Computed values

## AlBP2 (R3m, No. 160), +2% strain applied along the [0001] axis
r²SCAN results
mean transverse strain: -0.359 %

## Sn3Se4Te2 (P-3m1, No. 164), +0.8% strain applied along the [11-20] axis
r2SCAN+D3(BJ) results
mean transverse strain: -0.265 %

## 36H-carborundum, +3% strain applied along the [0001] axis
HSE results
mean transverse strain: -0.232 %

## Sc4In3N7 (R3m, No. 160), -4.5% strain applied along the [0001] axis
r²SCAN results
mean transverse strain: 0.983 %